First-principles data

formula, space group, case, functional, result
barium fluosilicate (BaSiF6), R-3m, native fluorine interstitial (F_i), r2SCAN with HSE06 band edges, "ZPL of the conduction-band-to-defect transition (initial charge state 0) 6.62 eV; d_FC (electron capture, initial charge state 0) 2.60 eV; mean phonon energy ħω for electron capture at q = 0 53 meV; classical ΔE_b for nonradiative electron capture at charge 0 1.56 eV; emission peak energy for radiative electron capture in charge state 0 4.02 eV; emission linewidth at 300 K for electron capture by the 0 charge state 0.99 eV"
K2 S5 Sn2, C2/c, -, r2SCAN + SOC, spin-orbit-induced spin splitting in the valence band 0.00 meV; VB spin-splitting coefficient α 0.00 eV Å; CB spin splitting 0.00 meV; conduction-band spin-splitting coefficient α 0.00 eV Å
Cu1 Ge1 Te3 Y1, Pnma, -, r2SCAN+rVV10, 4d orbital population per Y atom (occupied states) 1.9; 3d orbital population per Cu atom (occupied states) 9.7; normalized first moment of the occupied Cu 3d projected density of states about the VBM -2.93 eV; 4s orbital population per Ge atom (occupied states) 1.9; normalized first moment of the occupied Ge 4s projected density of states about the VBM -7.26 eV; 4p orbital population per Ge atom (occupied states) 2.2
Mn2RuRh9, P4/mmm, -, r2SCAN, D(E_F) 1.01 per eV per atom